Computed values

1. WN(10-10)/LaOS(201) interface: r2SCAN+rVV10 shortest interatomic distance across the interface 1.78 angstrom, interface dipole (ID) 1.49 eV
2. BaIrO6Ti (P312), T/K = 600: r2SCAN κ_L,a 2.1 W/m·K, b-direction phonon thermal conductivity k_ph 2.1 W/m·K, κ_L along c 1.2 W/m·K
3. Sc4ZrRh5 (P4/mmm): PBEsol DOS near E_F (about ±0.2 eV) 0.511 states/eV per atom
4. Ca3Cu2Mg (C2/m): r2SCAN Im ε_inter at ħω = 3 eV 3.2, Im ε_inter at ħω = 5 eV 2.9
5. PbS4Tm2 (Pnma): HSE06, of the electrons alone, at long wavelengths birefringence 0.027, refractive index n 2.599
6. SrMgGa3 (I-4m2), on the lattice of SrMgAl3: revTPSS DOS near E_F (about ±0.2 eV) 0.276 states/eV per atom
7. Cd5Cu (P4/mmm): r2SCAN DOS near E_F (about ±0.2 eV) 0.354 states/eV per atom
8. Pd7Pt2 (P-31m): r2SCAN mean atomic spin moment of platinum including its induced spin density 0.43 μB
9. HfRh5 (Cmmm), +1% biaxial strain in the (001) plane, other dimensions held: HSE12s theoretical E_g 0.00 eV
10. Al3CuGe2Hf3 (P-62m): r2SCAN density of states at the Fermi level with spin-orbit coupling 0.12 per eV per atom
11. HfS4Sb (C2/m): mTASK theoretical E_g 0.00 eV
12. NPSr2 (Cm): HSE06 V/N 26.8 Å³ per atom
13. trimanganese carbide (Pnma): r2SCAN mean α_L (1000 K) 12.7 ppm/°C
14. Ge2Hf2NbTa (Immm): WC DOS near E_F (about ±0.4 eV) 0.489 states/eV per atom
15. ZrRh4In3 (I4/mmm): r2SCAN+DMFT at 600 K with a fixed double counting magnetic-ion PDOS normalized to the total DOS at the poorer DMFT gap edge (0 when the gap is absent or determined by a wide band) 0.00 %
16. Pr(OH)2Cl (P21/m): r2SCAN E_form -2.27 eV atom⁻¹